First-principles data

According to r2SCAN+rVV10, Y8GeTe4Se3 in R-3m has a colour CIELAB (L*) of 59, a colour CIELAB (a*) of 2, a colour CIELAB (b*) of 3 and a colour CIELAB (C*) of 4.

According to r2SCAN, YbAgS2 in I4_1/amd has a nearest neighbours (Ag–S) of 2.68 Å and a nearest neighbours (Yb–S) of 2.68 Å.

At the r2SCAN+rVV10 level, P-6m2 GaSe(0001) on F-43m AlP(111)A shows a work of separation of 0.44 J/m², a shortest distance across of 2.78 Å and an interface dipole of -0.59 eV.

According to r2SCAN, LaAuAl4Si2 in R-3m has a permittivity at 633 nm (ε1) of 11 and a permittivity at 633 nm (ε2) of 21.

At the r2SCAN level, Ca4AuGe3 in Pmm2 shows a colour CIELAB (L*) of 72, a colour CIELAB (a*) of -1, a colour CIELAB (b*) of 0.00 and a colour CIELAB (C*) of 1.

At the r2SCAN level, CaLaAu4Zn2 in P4/mmm shows a quadrupole coupling size (La) of 2.44 MHz and a highest NQR line (La) of 0.522 MHz.

According to r2SCAN, CdZnGe2Sb4 in I-4 has a density of 5.603 g/cm³, a mean distance to the nearest neighbour of 2.674 Å, a lattice constant a of 6.253 Å, a lattice constant c of 12.28 Å and a mean distance from the Sb site to its 4 nearest neighbours of 2.693 Å.

According to r2SCAN, Fe3Ni4Rh in Pmma has a states at the Fermi level per eV per atom of its element (Fe 3d) of 0.65, a states at the Fermi level per eV per atom of its element (Ni 3d) of 0.50 and a states at the Fermi level per eV per atom of its element (Rh 4d) of 0.57.